First-principles data

Sc7GaN8 [I4/mmm] was studied in HSE, where its unit cell volume equals 355.3 Å³, its number of formula units Z equals 2 and its volume per atom equals 11.10 Å³.
Fe2GeO5 [Pmc21] was studied in HSE, where its conventional cell volume equals 502.4 Å³ and its number of atoms in the cell equals 32.
Cu2AgAu [P2/m] was studied in SevenNet-0 (machine-learned potential), where its conventional cell volume equals 60.85 Å³ and its number of formula units Z equals 1.
Co2NiB [I-4] was studied in PET-OMat-S (machine-learned potential), where its volume of the unit cell equals 296.1 Å³, its number of atoms in the cell equals 32 and its volume per atom equals 9.254 Å³.